Simulation summary

Ti3RhN in Cmcm was studied in r2SCAN, where its ratio of absorption cross-section to particle volume for a small sphere suspended in water at wavelengths of 400 to 700 nm equals 13 μm²/μm³ and its ratio of absorption cross-section to particle volume for a small sphere suspended in water at wavelengths of 700 to 1350 nm equals 4.3 μm²/μm³.